{"formula": "InBiO3", "sg": "Pna2_1, no. 33", "xc": "r²SCAN", "B0 [GPa]": 105}
{"formula": "CdCrPa2O8", "sg": "I-4", "xc": "r²SCAN shifted to the HSE06 gap", "long-wavelength refractive index": 2.24, "high-frequency dielectric constant": 5.02, "real refractive index (589 nm)": 2.32, "optical anisotropy Δn in the long-wavelength limit": 0.009, "589 nm birefringence": 0.006, "V-number": 21}
{"formula": "NiZr5", "sg": "P4/mmm, no. 123", "xc": "r²SCAN", "formation energy from the elements [eV atom⁻¹]": -0.1}
{"formula": "KAg2YCl6", "sg": "R3", "xc": "r²SCAN+rVV10", "mean K Bader volume [Å³]": 20.6, "mean Ag Bader volume [Å³]": 19.9, "mean Y Bader volume [Å³]": 14.1, "mean Cl Bader volume [Å³]": 31.4}
{"formula": "In2Zn5Ba3O11", "sg": "F-43m, no. 216", "case": "neutral missing oxygen atom (V_O), 4b site (0.5, 0.5, 0.5), under O-rich conditions", "xc": "r²SCAN", "defect formation energy (no ionic relaxation) [eV]": 4.28, "net magnetic moment change Δμ [μB]": 0.0}
{"formula": "ZrCo6P4", "sg": "P-6m2", "case": "+2.4% biaxial strain in the (10-10) plane, other dimensions held", "xc": "MS0", "computed E_gap [eV]": 0.0}
{"formula": "Rh6MgAs4", "sg": "P-6m2, no. 187", "xc": "r²SCAN", "maximum phonon frequency [cm⁻¹]": 288, "average phonon frequency ⟨ω⟩ [cm⁻¹]": 164, "Debye temperature from the mean lattice vibrational frequency [K]": 315, "maximum phonon gap width Δω_max [cm⁻¹]": 9, "vibrational energy at 0 K [meV/atom]": 30.5, "constant-volume specific heat (Cv, 298 K) [J/g·K]": 0.275}
{"formula": "Sc2CuAgSe4", "sg": "I-42m, no. 121", "xc": "PET-MAD-S 1.6+D3(BJ) (machine-learned potential)", "stiffness matrix element C44 [GPa]": 10.57, "polycrystalline Poisson's ratio ν (Hill average)": 0.431, "vL (polycrystal) [km/s]": 3.876, "polycrystalline transverse sound velocity [km/s]": 1.353, "θD^el [K]": 155.9}
{"formula": "AlIr4Y2Si3", "sg": "P-4m2, no. 115", "xc": "r²SCAN", "modulus of elasticity in shear [GPa]": 57.4, "Young modulus [GPa]": 156, "Poisson ratio (ν)": 0.36, "ρ [g/cc]": 10.5, "K [GPa]": 186, "A^U": 0.42}
{"formula": "PbSc2B", "sg": "P6_3/mmc, no. 194", "xc": "GGA-PBEsol", "formation energy from the elements [eV atom⁻¹]": -0.3}
{"formula": "Bi2PbSrLi2", "sg": "P-3m1, no. 164", "xc": "GGA-PBEsol", "lowest optical-branch frequency at the BZ center (negative for an imaginary mode) [cm⁻¹]": 46.91, "reflectance at 589 nm [%]": 64.96, "real refractive index (589 nm)": 3.785, "k (589 nm)": 4.507, "real refractive index (193 nm)": 0.848, "k (193 nm)": 1.862}
{"formula": "ZrHg3Te2Br6", "sg": "C2/m, no. 12", "xc": "r²SCAN+rVV10", "principal component of the electric field gradient at the zirconium site [×10²¹ V/m²]": -1.49, "EFG asymmetry parameter η at the Zr site": 0.53, "absolute value of the nuclear quadrupole coupling constant of zirconium [MHz]": 6.34, "highest zero-field quadrupole resonance frequency of the Zr nuclei [MHz]": 1.81, "principal component of the electric field gradient at the tellurium site [×10²¹ V/m²]": -32.8, "EFG asymmetry parameter η at the Te site": 0.57}
{"formula": "Pd6Te", "sg": "R-3m, no. 166", "xc": "the RPA on formation and cohesion (on r²SCAN's orbitals)", "cohesive energy E_coh from ACFDT-RPA [eV atom⁻¹]": 3.54, "random-phase-approximation (RPA) formation energy [eV atom⁻¹]": -0.16}
{"formula": "Ca4Bi2O9", "sg": "P-3c1", "xc": "r²SCAN", "energy gain on self-trapping of an excess electron [eV]": 0.33, "electron polaron level depth (E_CBM − ε_pol) [eV]": 1.26, "EST (electron localised on a metal or metalloid) [eV]": 0.33}
{"formula": "Sc2TeSe", "sg": "R3m, no. 160", "xc": "r²SCAN", "formation energy from the elements [eV atom⁻¹]": -1.6}
{"formula": "AlCuOSe", "sg": "P4/nmm, no. 129", "case": "electron transport", "xc": "r²SCAN + SOC", "remark": "The undoped crystal's own electrons and holes change the coefficient by 10 μV/K or more up to 10²¹ per cm³ at 300 K, up to 10²¹ at 600 K and up to 10²¹ at 900 K, and the second set's often at heavier doping and lower temperature too. Those values, of which some even have their sign reversed, hang on the overlap, and on giving electrons and holes the same relaxation time. r2SCAN can close a real gap. HSE06 gives these bands no gap", "absolute Seebeck coefficient S(T = 300 K) at doping level N = 1e+18 cm⁻³ [uV/K]": 39, "absolute Seebeck coefficient S(T = 300 K) at doping level N = 1e+19 cm⁻³ [uV/K]": 39, "absolute Seebeck coefficient S(T = 300 K) at doping level N = 1e+20 cm⁻³ [uV/K]": 38, "absolute Seebeck coefficient S(T = 300 K) at doping level N = 1e+21 cm⁻³ [uV/K]": 12}
{"formula": "GaZn4Cu3", "sg": "P-6m2, no. 187", "xc": "r²SCAN with the coupling to phonons", "electronic specific heat coefficient γ calculated with r2SCAN [mJ/(mol K²)]": 5.16}
{"formula": "Al2InP3", "sg": "Cc, no. 9", "case": "phosphorus self-interstitial (P_i), growth conditions giving the lowest defect formation energy", "xc": "r²SCAN with HSE06 band edges", "remark": "further charges may be stable", "E_form (EF at midgap) [eV]": 3.31}
{"formula": "Fm-3m PbSe(100) on Fm-3m NaF(100)", "xc": "r²SCAN+rVV10", "work of separation per unit area [J/m^2]": 0.306, "shortest interatomic distance across the interface [Å]": 2.98, "interface dipole [eV]": 0.715}
{"formula": "zincblende InP", "case": "titanium interstitial migration, 2+ charge state, unpaired electrons: 2", "xc": "r²SCAN", "three-dimensional migration energy [eV]": 1.15}
{"formula": "ZnHgMg2S4", "sg": "I-42m, no. 121", "case": "electron transport", "xc": "HSE06 + SOC", "absolute Seebeck coefficient S(T = 300 K) at doping level N = 1e+18 cm⁻³ [uV/K]": -305, "absolute Seebeck coefficient S(T = 300 K) at doping level N = 1e+19 cm⁻³ [uV/K]": -129, "absolute Seebeck coefficient S(T = 300 K) at doping level N = 1e+20 cm⁻³ [uV/K]": -35}
{"formula": "ReRb3H8", "sg": "I-42m, no. 121", "xc": "r²SCAN shifted to the HSE06 gap", "long-wavelength refractive index": 1.79, "high-frequency dielectric constant": 3.22, "real refractive index (589 nm)": 1.84, "optical anisotropy Δn in the long-wavelength limit": 0.034, "589 nm birefringence": 0.046, "V-number": 25}
{"formula": "IrNa3Cl7", "sg": "Cm, no. 8", "xc": "r²SCAN+rVV10", "mean Ir spin moment together with the spin it induces in its surroundings [μB]": 1}
{"formula": "Sc2Pt2Si3", "sg": "Cmcm", "xc": "r²SCAN", "mean Sc Bader volume [Å³]": 11.1, "mean Pt Bader volume [Å³]": 21.8, "mean Si Bader volume [Å³]": 16.4}